Calculated properties

We ran DFT (r2SCAN) on Al1 Ba2 Ge2 Li1 (Ibam) and found that its 4p orbital population per Ge atom (occupied states) is 3.9 and its EF-referenced center of mass of the occupied Ge 4p partial DOS is -1.91 eV.
We ran Meep, on r2SCAN+U with the gap of HSE06 on Mn3Cr3O8 (C2/m) and found that its wire-grid extinction ratio (ER) at λ = 365 nm is 0.9 dB and its pass-axis transmittance of the wire grid at 365 nm is 94 %.